First-principles data

the ScPdIn2 (110) surface (C2/m) (9.0 Å film) was studied in PBEsol, where its calculated band gap E_g equals 0.00 eV.